Computed values

Calculations on Zn$_{2}$PI in P3m1, No. 156 with MACE-MPA-0+D3(BJ) (machine-learned potential) yield a unit cell volume (4 atoms) of 101.4 Å³.